First-principles data

Compound	Symmetry	Method	Net moment [μB per formula unit]	Magnetisation [T]
CmF3	P63/mmc	r2SCAN meta-GGA	7	1.58